NbTiN in P31m, trigonal by DFT (PBEsol) -> volume 12.5 Å³/atom
Ra$_{3}$Ta$_{2}$VO$_{9}$ in P$\bar{3}$m1, trigonal by r2SCAN+U -> volume 14.3 Å³/atom